Calculations on YMnO2(BO3) [No. 12] with r2SCAN+U yield a density of 4.50 g/cm³ and an E_hull (compound itself excluded from the hull) of 36 meV per atom. With r2SCAN, we obtain for Fe3Al3Si [R-3m] a density of 5.285 g/cm³, a mean nearest-neighbour (NN) spacing of 2.402 Å, a lattice parameter a of 7.820 Å, a length of lattice vector c of 4.923 Å and a mean distance between the iron site and the 8 closest atoms of 2.417 Å.